Cu2Hg0.75Mn0.25SiS4 (Pmn2_1), substitutionally disordered alloy by r²SCAN → average sphere-integrated spin moment magnitude per Mn atom 4.20 μB
CaVScO4 (P2_1/c), substitutionally disordered alloy by r²SCAN+U → average sphere-integrated spin moment magnitude per V atom 1.51 μB